Calculated properties

Ni2PtNpO8 [Cmmm] was studied in r2SCAN+U, where its calculated electronic band gap equals 0.0 eV.